DFT results

BaCuGa2 (Cmcm)
functional: PET-OMAD-S (machine-learned potential)
volume of the conventional unit cell (Z = 4): 352.9 Å³

ThB$_2$ (thorium diboride) (P6/mmm)
functional: PBEsol
volume of the conventional unit cell (Z = 1): 39.51 Å³